When C₄H₄I₂ (P1̄, triclinic) is calculated with derived from HSE06, and from the study of self-trapping (r2SCAN+rVV10, with the carrier's self-interaction removed), with any spin-orbit correction, the calculated band gap (including any spin-orbit correction) minus the self-trapped hole level depth is 3.25 eV.

When HfRb₂O₃ (Cmcm, orthorhombic) is calculated with derived from HSE06, and from the study of self-trapping (r2SCAN, with the carrier's self-interaction removed), with any spin-orbit correction, the calculated band gap (including any spin-orbit correction) minus the self-trapped hole level depth is 2.69 eV.